Computed values

With PBE+D3(BJ), we obtain for AgGaS2 in P-6m2 a volume of the unit cell (8 atoms) of 183.3 Å³.
With HSE06+D3, we obtain for the yttrium iridium tungsten selenide YIrW3Se12 in R3, rhombohedral a cell volume V (hexagonal axes, 51 atoms) of 1462 Å³.
Calculations on CaFeSbO5 in C2/c with r2SCAN+U yield a cell volume V of 417.6 Å³, a number of atoms in the cell of 32 and a volume per atom of 13.05 Å³.
With PET-OMAD-S (machine-learned potential), we obtain for SiSn in P-6m2, hexagonal a volume of the conventional unit cell of 215.1 Å³, a number of formula units Z of 4 and a volume per atom of 26.88 Å³.
With vdW-DF-cx, we obtain for Ca2TlTaO6 in P4/mmm a volume of the conventional unit cell of 141.9 Å³ and a number of formula units Z of 1.
Calculations on Ge8Si3Sn in Pmm2, orthorhombic with DFT (r2SCAN) yield a volume of the conventional unit cell of 275.6 Å³ and a number of atoms in the cell of 12.
With PET-MAD-S 1.6+D3(BJ) (machine-learned potential), we obtain for ScKS2 in R-3m a cell volume V (hexagonal axes) of 270.1 Å³ and a number of atoms in the cell of 12.
With MACE-MPA-0 (machine-learned potential), we obtain for the La-Ni-Zn-Al compound La2Ni4ZnAl3 in P-4m2, tetragonal a unit cell volume (Z = 1) of 177.8 Å³.